First-principles data

ordered In0.125Ga0.875Se0.625S0.375 (P3m1), at 4.5 GPa | GLLB-SC | me* 0.51 m_0
Rb3K4O2I3 (Immm) | r2SCAN+rVV10 | me* 0.36 m_0